First-principles data

Calculations on MgV2O4 in Cmcm with GGA-PBE (remark: another spin order may be lower) yield a magnetic moment of 3.31 μB per formula unit.
With r²SCAN, we obtain for Cs4NaGdO4 in I222 (remark: the magnetic order is undecided) a total spin moment of 7.0 μB/formula unit.
Calculations on Hf2VS3Se3 in Cm with rVV10 (remark: another spin order may be lower) yield a magnetic moment of 1.07 μB per formula unit.
Calculations on MnFe3B8 in Pm with r²SCAN (remark: the magnetic order is undecided) yield a net moment m per formula unit of 1.0 Bohr magnetons.